Computed values

Compound; Symmetry; Theory; Result
BiSbSeTe2; No. 8; LDA; "volume of the unit cell 301.3 Å³; number of atoms in the cell 10"
CsRb3Au4; R-3m; r2SCAN; "unit cell volume (hexagonal axes, 24 atoms) 855.1 Å³; volume per atom 35.63 Å³"
Zr3SSe5; No. 8; PET-OMAD-S+D3(BJ) (machine-learned potential); "conventional cell volume 400.6 Å³; number of atoms in the cell 18"
Ca3Y2Si3O12; Ia-3d; r2SCAN; unit cell volume (Z = 8) 1974 Å³
Pt15Zn13Al4; No. 99; r2SCAN; "unit-cell volume 455.7 Å³; number of formula units Z 1"
Y3Au3Sb4; No. 220; r2SCAN+rVV10; unit cell volume (Z = 4) 958.8 Å³
Ba2MnAl2O6; No. 166; PBEsol; "unit cell volume (hexagonal axes) 487.5 Å³; number of atoms in the cell 33"
Sc4Sb3S; Cmmm; LDA; "unit cell volume 350.3 Å³; number of formula units Z 2"